Calculated properties

## K3Ti2F9 (C2), metal: K
r2SCAN+U results
reduction limit against K: 1.13 V
capacity for K of the first step of reduction: 49 mAh/g
oxidation limit against K: 2.24 V
capacity for K of the first step of oxidation: 49 mAh/g